First-principles data

When cubic Laves phase CePt2 is calculated with DFT (PBE), the unit-cell volume is 468.5 Å³ and the number of formula units Z is 8.

We ran MACE-MPA-0 (machine-learned potential) on CaMgOS (R3m, rhombohedral) and found that its unit-cell volume (hexagonal axes) is 191.2 Å³, its number of formula units Z is 3 and its volume per atom is 15.93 Å³.